DFT results

crystal	space group	case	method	remark	result
C20H32CdN4O6S2	P-1	-	r²SCAN+rVV10	-	electron effective mass at 2° from the c axis 6.9 mₑ
HgMgCd4Se4Te2	Pmm2	at a pressure of 4.5 GPa	r²SCAN0+SOC	-	calculated band gap 2.05 eV
C14 Fe2Hf	-	-	r2SCAN	-	bulk modulus K 150 GPa
junction between InAs1−xSbx (x = 0.125) and AlAs1−xSbx (x = 0.4375) on InAs(001)	-	-	HSE06+SOC	-	conduction band offset (AlAs0.5625Sb0.4375 relative to InAs0.875Sb0.125) 0.995 eV; valence band offset (InAs0.875Sb0.125 relative to AlAs0.5625Sb0.4375) 0.160 eV; calculated bandgap of InAs0.875Sb0.125 0.136 eV; calculated bandgap of AlAs0.5625Sb0.4375 1.29 eV
lanthanum dioxide carbonate	C2/c	n-type conduction	r²SCAN+SOC	-	absolute Seebeck coefficient S(T = 600 K) at doping level N = 1e+18 cm⁻³ -691 μV/K; absolute Seebeck coefficient S(T = 600 K) at doping level N = 1e+19 cm⁻³ -493 μV/K; absolute Seebeck coefficient S(T = 600 K) at doping level N = 1e+20 cm⁻³ -297 μV/K; absolute Seebeck coefficient S(T = 600 K) at doping level N = 1e+21 cm⁻³ -114 μV/K
CrMo4V4	I4/mmm	(110)-oriented surface, 12.8 Å thick layer	r2SCAN	-	density of electronic states g(E) within roughly 0.2 eV on either side of the Fermi level 0.728 states/eV per atom
LiCs2PS4	Fddd	-	r²SCAN+rVV10	-	mh* (∥ b) 2.0 mₑ; hole effective mass along the a axis 2.0 mₑ; effective hole mass along the crystallographic c axis 8.6 mₑ
Ir2TiHfSb2	Pm	-	r2SCAN	-	second-order elastic constant C44 78.2 GPa; second-order elastic constant C55 78.9 GPa; second-order elastic constant C66 67.9 GPa; second-order elastic constant C15 0.3 GPa; second-order elastic constant C25 -0.1 GPa; second-order elastic constant C35 -0.1 GPa
ErMoB3	P21/m	-	r2SCAN	-	second-order elastic constant C11 417 GPa; second-order elastic constant C12 70.5 GPa; second-order elastic constant C13 122 GPa; second-order elastic constant C22 500 GPa; second-order elastic constant C23 96.5 GPa; second-order elastic constant C33 397 GPa
PdPt2Te6	-	thin (11-20)-oriented layer, ~10 Å thick ({10-10} of the parent hexagonal lattice), outermost Te replaced by Se	PBEsol	-	density of electronic states g(E) within roughly 0.2 eV on either side of the Fermi level 0.498 states/eV per atom
C8H13Br2NO4	P21	-	r²SCAN+rVV10	-	hull distance 364 meV per atom; cohesive energy Ec 4.24 eV atom⁻¹; D_calc 2.08 g/cm^3
RhNb2Se6	C2/m	-	r²SCAN+rVV10	-	lightness (L*) 67; CIELAB a* (+ red, − green) 2; CIE 1976 b* coordinate -2; chroma C* 3
CuZr2Ge2	C2/m	-	r2SCAN	-	unscreened free-electron (Drude) plasma energy 3.22 eV; minimum unscreened plasma energy over polarizations 2.79 eV; lowest plasmon energy 17.12 eV; solar absorptance at zero transmittance 48 %; light transmittance τv of a 10 nm layer 24 %; hyperbolic bandwidth 0.00 eV
luzonite-type Ga3InP4	-	-	r2SCAN	-	bulk modulus K 82 GPa
Ag3BaTe3	R-3	-	r²SCAN+SOC	-	density of electronic states g(E) within roughly 0.4 eV on either side of the Fermi level 0.548 states/eV per atom
tetragonal beta-bismuth trioxide	-	point defect Li_{i}, in the growth limit that most favours this defect	r²SCAN with HSE06 band edges	-	formation energy for EF in the middle of the band gap 0.02 eV
V4Ti2N5	Cmmm	-	r2SCAN	-	bulk modulus K 230 GPa
Sn2Pd4Sr3	C2/m	-	r2SCAN	-	average volume per atom 25.0 A^3/atom
Ba2Sr2BeO5	P212121	-	r²SCAN+rVV10	-	D_calc 5.22 g/cm^3; energy relative to competing phases 78 meV per atom; cohesive energy Ec 5.55 eV atom⁻¹
YSnTe	P4/nmm	-	r²SCAN+rVV10	-	formation energy from the elements -1.15 eV atom⁻¹
FeCs4Se4	P4_2/nmc	-	r²SCAN+rVV10	-	spontaneous magnetization 0.13 T
B1 holmium monosulfide (100)/orthorhombic Ag5SbS4(010)	-	-	r²SCAN+rVV10	-	closest atomic contact across the interface 2.50 Å; interfacial dipole shift -2.45 eV
Ni2VNb	P4/mmm	-	r²SCAN+SOC	-	orbital moment μL of V for spins parallel to the c axis -0.012 μ_B; orbital moment μL of V for spins parallel to the a axis -0.003 μ_B
LiMgAlF6	P321	-	r2SCAN	-	average volume per atom 10.0 A^3/atom
Sn2ZnCdAs4	I-4	-	HSE06	-	calculated direct band gap 0.34 eV
WNa2F7	C2/c	-	r²SCAN+U	-	density of states effective mass for electrons 22 mₑ; effective density of states in the conduction band at room temperature 2.6e+21 per cm³; energy separation to the next conduction band of the same spin 0.63 eV; valence-band density-of-states effective mass 28 mₑ; NV (300 K) 3.7e+21 per cm³
Nb0.54Ti0.46Ox glass	-	-	r²SCAN with HSE06's shift	a learned potential made the glass	calculated Tauc band gap 4.142 eV; real part of the refractive index at 633 nm 2.290
PdHfMg	P4/nmm	-	r2SCAN	-	reflection dip wavelength λ_dip 680 nm; dip reflectance 51 %
wurtzite aluminium nitride	-	point defect Mg_{Al}	HSE06	further charges may be stable	photoluminescence linewidth at room temperature for recombination of a conduction-band electron with the defect in charge state 0 0.58 eV
SbKrF7	P2_1/c	-	r²SCAN+rVV10	-	unsigned quadrupole coupling constant (QCC) of Kr 1063 MHz; highest NQR transition frequency for Kr 177 MHz
LaAu3In4	P4/mmm	-	r2SCAN	-	unscreened free-electron (Drude) plasma energy 5.44 eV; minimum unscreened plasma energy over polarizations 3.83 eV; lowest plasmon energy 11.06 eV; plasmonic quality factor −ε1/ε2 at 633 nm 0.21; solar absorptance at zero transmittance 34 %; light transmittance τv of a 10 nm layer 20 %
Na2Cl3F6	C2/c	-	r²SCAN shifted to the HSE06 gap	-	ε_inf 33.4; birefringence in the long-wavelength limit 8.134; Δn at 589 nm 2.014; direct absorption edge (α = 1 μm⁻¹) 0.36 eV; calculated absorption onset energy minus bandgap 0.02 eV